Computed values

Within rev-vdW-DF2, perovskite potassium nickel trifluoride (#221) is found to have a unit cell volume (5 atoms) of 64.60 Å³ and a volume per atom of 12.92 Å³. Within PBE+U, CaV4O7 (C2/c) is found to have a unit cell volume (48 atoms) of 732.0 Å³ and a volume per atom of 15.25 Å³. Within PBEsol, orthorhombic AlIn3As2Sb2 (#25) is found to have a conventional cell volume of 238.9 Å³, a number of formula units Z of 1 and a volume per atom of 29.87 Å³. Within r²SCAN, hexagonal Fe3Zr2Si (#194) is found to have a unit cell volume (12 atoms) of 175.6 Å³ and a volume per atom of 14.63 Å³. cubic barium stannate was studied in AM05, where its cell volume V equals 71.91 Å³ and its number of atoms in the cell equals 5. Within PBE, trigonal Al2GaAs3 (#156) is found to have a unit-cell volume (Z = 1) of 142.3 Å³ and a volume per atom of 23.72 Å³. cubic MoSi (#198) was studied in r²SCAN, where its conventional cell volume (Z = 4) equals 114.6 Å³. Within PBE, rutile-type zinc fluoride (remark: doubtful) is found to have a volume of the conventional unit cell of 73.06 Å³ and a number of atoms in the cell of 6. HgSnSe (P3m1) was studied in r2SCAN+rVV10, where its cell volume V (Z = 1) equals 82.50 Å³. Within PBEsol, monoclinic NbW (#11) is found to have a volume of the unit cell (Z = 2) of 65.74 Å³. trigonal Sn2GeSi5 (#156) was studied in SevenNet-l3i5 (machine-learned potential), where its unit-cell volume equals 392.3 Å³ and its number of formula units Z equals 2. Y3Al (Pm-3m) was studied in PBEsol, where its unit cell volume (Z = 1) equals 104.7 Å³ and its volume per atom equals 26.18 Å³.